Computed values

When CdCsP₃O₉ (space group Pnma) is calculated with r2SCAN, the CV at 50 K is 66 J/(mol K), the CV at 100 K is 118 J/(mol K), the CV at 200 K is 186 J/(mol K), the CV at 298 K is 231 J/(mol K), the CV at 600 K is 300 J/(mol K) and the CV at 1000 K is 329 J/(mol K).

We ran r2SCAN on CuSrSeF (space group P4/nmm) and found that its CV at 50 K is 36.0 J/(mol K), its CV at 100 K is 67.2 J/(mol K), its CV at 200 K is 88.4 J/(mol K), its CV at 298 K is 94.4 J/(mol K), its CV at 600 K is 98.4 J/(mol K) and its CV at 1000 K is 99.2 J/(mol K).

When α-NaMnO2 (space group C2/m) is calculated with r2SCAN+U, the CV at 50 K is 7.6 J/(mol K), the CV at 100 K is 30.4 J/(mol K), the CV at 200 K is 63.2 J/(mol K), the CV at 298 K is 78.8 J/(mol K), the CV at 600 K is 93.6 J/(mol K) and the CV at 1000 K is 97.6 J/(mol K).

We ran r2SCAN on PrO₃H₃ (space group P6₃/m) and found that its CV at 50 K is 14.7 J/(mol K), its CV at 100 K is 44.8 J/(mol K), its CV at 200 K is 89.6 J/(mol K), its CV at 298 K is 113.4 J/(mol K), its CV at 600 K is 138.6 J/(mol K) and its CV at 1000 K is 148.4 J/(mol K).

We ran r2SCAN+U+rVV10 on Mn₃K₂Cl₈ (space group C2/m) and found that its CV at 50 K is 110 J/(mol K), its CV at 100 K is 221 J/(mol K), its CV at 200 K is 290 J/(mol K), its CV at 298 K is 308 J/(mol K), its CV at 600 K is 320 J/(mol K) and its CV at 1000 K is 322 J/(mol K).

When LiNdGeO4 (space group Pbcn) is calculated with r2SCAN, the CV at 50 K is 17.5 J/(mol K), the CV at 100 K is 51.1 J/(mol K), the CV at 200 K is 102.9 J/(mol K), the CV at 298 K is 130.9 J/(mol K), the CV at 600 K is 161.0 J/(mol K) and the CV at 1000 K is 169.4 J/(mol K).

When MgGeF6 (space group R-3) is calculated with r2SCAN, the CV at 50 K is 22.4 J/(mol K), the CV at 100 K is 64.8 J/(mol K), the CV at 200 K is 125.6 J/(mol K), the CV at 298 K is 156.0 J/(mol K), the CV at 600 K is 186.4 J/(mol K) and the CV at 1000 K is 194.4 J/(mol K).

We ran r2SCAN on K₂S₂O₇ (space group C2/c) and found that its CV at 50 K is 57 J/(mol K), its CV at 100 K is 104 J/(mol K), its CV at 200 K is 154 J/(mol K), its CV at 298 K is 187 J/(mol K), its CV at 600 K is 236 J/(mol K) and its CV at 1000 K is 258 J/(mol K).

We ran r2SCAN on SrPdSe₂O₆ (space group C2/c) and found that its CV at 50 K is 49 J/(mol K), its CV at 100 K is 101 J/(mol K), its CV at 200 K is 160 J/(mol K), its CV at 298 K is 193 J/(mol K), its CV at 600 K is 231 J/(mol K) and its CV at 1000 K is 242 J/(mol K).

When Sr(H2PO2)2 (space group C2/c) is calculated with r2SCAN+rVV10, the CV at 50 K is 30 J/(mol K), the CV at 100 K is 75 J/(mol K), the CV at 200 K is 118 J/(mol K), the CV at 298 K is 145 J/(mol K), the CV at 600 K is 202 J/(mol K) and the CV at 1000 K is 236 J/(mol K).

We ran r2SCAN on CsAsF₄ (space group P2₁) and found that its CV at 50 K is 57.6 J/(mol K), its CV at 100 K is 85.2 J/(mol K), its CV at 200 K is 116.4 J/(mol K), its CV at 298 K is 130.8 J/(mol K), its CV at 600 K is 144.0 J/(mol K) and its CV at 1000 K is 147.6 J/(mol K).

When KIO₃ (space group R3c) is calculated with r2SCAN, the CV at 50 K is 38.0 J/(mol K), the CV at 100 K is 65.5 J/(mol K), the CV at 200 K is 90.0 J/(mol K), the CV at 298 K is 102.0 J/(mol K), the CV at 600 K is 117.0 J/(mol K) and the CV at 1000 K is 121.5 J/(mol K). When KIO3 (P1) is measured, the heat capacity is 106.5 J/(mol K) (298 K).